Computed values

## ZnPb₃S₃Se (R3m)
r²SCAN results
lowest optical phonon at the zone centre (negative if imaginary): -50.10 cm⁻¹

## FePt₂Cu intermetallic (R-3m)
r²SCAN results
resistivity times mean free path along worst axis: 14.1 ×10⁻¹⁶ Ω m²
spin polarisation of current: 17 %

## LaSbTe (P4/nmm), (100)-oriented surface, terminated by half a layer of LaSbTe over LaSbTe
r2SCAN+rVV10 results
outer atoms move out from slab middle (La): -0.29 Å
outer atoms move out from slab middle (Sb): -0.27 Å
outer atoms move out from slab middle (Te): 0.15 Å

## ScGaCO (R-3m), lattice parameters set to ScAlCO values
mBJ results
computed band gap: 1.20 eV

## Np₂O₅Cl₄ (P-1)
r2SCAN+rVV10 results
nearest neighbours (Np–O): 1.74 Å
nearest neighbours (Np–Cl): 2.50 Å

## Na3H2At (I4/mmm), +1% biaxial strain in the (001) plane
rev-vdW-DF2 results
computed smallest direct gap: 3.565 eV

## CaSn₄Te₅ (calcium tin telluride) (I4/mmm), valence-band holes
r2SCAN + spin-orbit coupling results
remark: The undoped crystal's own electrons and holes change the coefficient by 10 μV/K or more up to 10¹⁹ per cm³ at 600 K and up to 10¹⁹ at 900 K, and the second set's often at heavier doping and lower temperature too. Those values hang on the gap, and on giving electrons and holes the same relaxation time. r2SCAN usually makes a gap too narrow. HSE06 gives these bands a gap of 0.32 eV
Seebeck coefficient at 600 K (doping 1e+18 per cm³): 155 μV/K
Seebeck coefficient at 600 K (doping 1e+19 per cm³): 225 μV/K
Seebeck coefficient at 600 K (doping 1e+20 per cm³): 134 μV/K
Seebeck coefficient at 600 K (doping 1e+21 per cm³): 46 μV/K

## CsNa₂P (cesium sodium phosphide) (Pmmn)
r2SCAN+rVV10 shifted to the HSE06 gap results
computed onset above band gap: 0.27 eV
onset of direct absorption at 10 per μm: 2.15 eV
direct absorption at 589 nm: 9.3 per μm
efficiency of an ideal solar cell 0.5 μm thick by direct absorption: 25.3 %

## CsCuNiF₅ (cesium copper nickel fluoride) (Imma)
r2SCAN+U results
formation energy: -2.35 eV/atom

## Ba3CaTe4 (Cmmm), +1% biaxial strain in the (001) plane
r²SCAN results
static dielectric constant: 13.1

## Ni2B (I4/mcm), +2.4% uniaxial strain along [001]
TPSS results
density of states within about 0.2 eV of the Fermi level: 0.581 states/eV per atom

## Rh₂ZrAl intermetallic (P4/mmm)
r²SCAN results
interband ε2 (0.5 eV): 29
interband ε2 (0.75 eV): 25
interband ε2 (1 eV): 27
interband ε2 (1.25 eV): 22
interband ε2 (1.5 eV): 18
interband ε2 (2 eV): 19

## Sr₂Pd₂Al intermetallic (C2/c)
r²SCAN results
permittivity at 633 nm (ε1): -8.6
permittivity at 633 nm (ε2): 12

## AgSi (Immm)
r²SCAN results
density: 6.320 g/cm³
mean distance to the nearest neighbour: 2.492 Å
lattice constant a: 2.716 Å
lattice constant b: 4.206 Å
lattice constant c: 12.51 Å
mean distance from the Ag site to its 11 nearest neighbours: 2.985 Å

## NaCa₂InF₈ (sodium calcium indium fluoride) (Pmmm)
r²SCAN results
energy above hull: 30 meV/atom
cohesive energy: 4.77 eV/atom
density: 3.94 g/cm³

## Pmnb Li₂MnSiO₄
r2SCAN+U results
field gradient Vzz (Li): 0.069 ×10²¹ V/m²
field gradient's asymmetry (Li): 0.71
quadrupole coupling size (Li): 0.066 MHz
highest NQR line (Li): 0.036 MHz
field gradient Vzz (Mn): -3.75 ×10²¹ V/m²
field gradient's asymmetry (Mn): 0.57